DFT results

Zn2SiSe4 in I-42d; hybrid DFT (HSE06); calculated band gap: 2.38 eV
strontium selenate in P2_1/c, on the r2SCAN structure; G₀W₀@r²SCAN, plus r²SCAN's shift by spin-orbit coupling; calculated band gap: 7.39 eV
Fe2AuO in Ima2; hybrid DFT (HSE06); calculated band gap: 0.00 eV
Na3BiHg2O6 in C2/m; hybrid DFT (HSE06); calculated band gap: 1.37 eV
ordered In0.5Al0.5P0.5Sb0.5 in Pmm2, -2% biaxial strain in the (001) plane; DFT-PBEsol; calculated band gap: 0.22 eV
InAlSb2 in P-4m2, -1% biaxial strain in the (001) plane; hybrid DFT (HSE06); calculated band gap: 1.19 eV
Nb6WPd in I4/mmm, (100) slab, 4.6 Å film; HSE12; calculated band gap: 0.00 eV
ordered YTe0.25Se0.75 in Pm-3m; hybrid DFT (HSE06); calculated band gap: 0.00 eV
Al2PAs in R-3m, +0.8% biaxial strain in the (0001) plane; revTPSS; calculated band gap: 0.00 eV
Na2TbYSe4 in P2/m; r²SCAN+rVV10 (remark: 4f levels left out); calculated band gap: 2.18 eV
NbSn2Se6 in C2/m; r²SCAN+D3(BJ)-ATM; calculated band gap: 0.00 eV
C22H16Cd2N6O8 in P-1; hybrid DFT (HSE06); calculated band gap: 2.81 eV
red copper oxide in P4_32_12; WC; calculated band gap: 0.00 eV; vs experimental value: Cu2O (phase not stated): band gap 2.1 eV (298 K, from conductivity slope or optical absorption edge, not stated which)
In2Ga4AlP7 in Imm2; hybrid DFT (HSE06); calculated band gap: 2.07 eV
trigonal Se in P3121, +1.5% uniaxial strain along [1-100], other dimensions held; HSE06+D3; calculated band gap: 2.15 eV; vs experimental value: unstrained Se (P3121): band gap 1.8 eV (298 K)
BaSr(O2)2 in P1, no spin; r²SCAN0; calculated band gap: 6.06 eV
Ag2GaBS4 in I-4; hybrid DFT (HSE06); calculated band gap: 2.82 eV
Li4MgNi3O8 in P2/c; r²SCAN+U; calculated band gap: 0.43 eV
MgBeGe2As4 in I-4; hybrid DFT (HSE06); calculated band gap: 1.25 eV
calcium thiosilicate in Ama2; r²SCANh; calculated band gap: 4.22 eV
Fe3Pd6Al in P21/m; DFT (r2SCAN); calculated band gap: 0.00 eV
NiScF5 in C2/c; hybrid DFT (HSE06); calculated band gap: 6.31 eV
ordered AcGa0.5Al0.5O3 in Fm-3m; hybrid DFT (HSE06); calculated band gap: 5.54 eV
K4LaNp3O12 in Im-3m; hybrid DFT (HSE06); calculated band gap: 2.73 eV